Computed values

r²SCAN gives Ca3La3(BO3)5 [P6_3mc] a volume of the conventional unit cell (Z = 2) of 612.6 Å³ and a volume per atom of 11.78 Å³.